Compound; Space group; Method; Remark; Magnetic moment per atom [μB per atom]
fluorite-type SrCl2; -; r²SCAN; -; 0.00
TiPdAu2; Pmmn; r²SCAN; the magnetic order is undecided; 0.00
ScTiTc2; Fm-3m; PBEsol; -; 0.00
CsYNiF6; F-43m; r²SCAN+U; -; 0.00